First-principles data

With HSE06, we obtain for S in place of Si at the interface of NiSi(212) on Si(001) (1.69×10¹⁴ per cm²) (remark: the contact is strongly strained; a lone dopant may differ; an idealized interface; the same calculation in r2SCAN failed its lab check) a segregation energy from bulk NiSi of -1.26 eV.
Calculations on a neutral V_Mo center in hexagonal MoRu₇ (P6̄m2, #187) (Mo-rich limit) with r2SCAN yield an unrelaxed formation energy E_f of 3.97 eV.
Calculations on orthorhombic YbRhGe (Pnma, #62) with r2SCAN yield an EFG Vzz (Rh) of 3.28 ×10²¹ V/m², an electric field gradient asymmetry η at the rhodium nucleus of 0.90, an EFG Vzz (Ge) of 4.56 ×10²¹ V/m², an electric field gradient asymmetry η at the germanium nucleus of 0.04, a modulus of the germanium nuclear quadrupole coupling e²Qq/h of 21.6 MHz and a frequency of the uppermost Ge NQR line of 3.60 MHz.
With r2SCAN, we obtain for VMo2Rh3 (Cmmm) an EFG Vzz (V) of 1.21 ×10²¹ V/m², an electric field gradient asymmetry η at the vanadium nucleus of 0.04, a modulus of the vanadium nuclear quadrupole coupling e²Qq/h of 1.52 MHz and a frequency of the uppermost V NQR line of 0.326 MHz.
Calculations on a (1 0 0) slab of orthorhombic BiSeBr (Pnma, #62) (Se-terminated, with Bi beneath) with r2SCAN+rVV10 yield a direction-averaged surface stress (tensile positive) of 0.0 N/m.
Calculations on TlAlF₄(001) grown on SnO(001) with r2SCAN+rVV10 yield a work of separation of 0.19 J/m2, a shortest nearest-neighbour distance across the interface of 3.77 Å and a dipole-induced potential shift at the interface of -0.07 eV.
With r2SCAN, we obtain for orthorhombic Rh₂Pd₃Pt₃ (Immm, #71) a Curie temperature (Tc) of 521 K, a mean-field ordering temperature of 788 K, a Weiss constant θ of 734 K and a magnon band width of 1010 meV.
Calculations on cubic Mn₂RhIn (F4̄3m, #216) with r2SCAN (remark: not the ground state) yield a magnetization M of 2.04 μB/atom.